Computed values

* Pd2Ba6Ge (No. 69): r2SCAN+rVV10 cell volume (36 atoms) 1460 Å³